Simulation summary

[r2SCAN+rVV10 shifted to the HSE06 gap] HgH4TeO6 in Pna21: onset of direct absorption at 1 per μm = 4.54 eV, calculated onset above band gap = 0.53 eV, onset of direct absorption at 10 per μm = 5.53 eV, direct absorption at 589 nm = 0.00 per μm, efficiency of an ideal solar cell 0.5 μm thick by direct absorption = 0.0 %
[r2SCAN+rVV10] C4H7LiO6 in P2_1/c: electron density of states mass = 7.6 m_e, effective density of conduction states at 300 K = 5.3e+20 per cm³, distance to the next conduction band = 0.00 eV, hole mass = 44 m_e, hole density of states mass = 21 m_e, effective density of valence states at 300 K = 2.4e+21 per cm³
[PET-OMAD-S (machine-learned potential)] W2TiCN2 in Amm2: energy of formation = -0.61 eV per atom
[r2SCAN meta-GGA] B20 cobalt monosilicide in P2_13: volume = 10.5 Å³ per atom
[r2SCAN meta-GGA] BiAg2YSe4 in P2/m: distance to the next valence band = 0.53 eV
[optB88-vdW+SOC] CoPd5 in Cmmm: density of states within about 0.2 eV of the Fermi level = 1.457 states/eV per atom, largest spin moment on one atom = 2.076 μB, largest orbital moment on one atom, in size = 0.133 μB
[r2SCAN meta-GGA] UTeO6 in P21/c: elastic constant (C46) = 1.9 GPa
[r2SCAN meta-GGA] WCa2SrO6 in R-3: energy above hull = 98 meV/atom, cohesive energy = 6.06 eV/atom, density = 5.23 g/cm³, formation energy with spin-orbit coupling = -2.960 eV/atom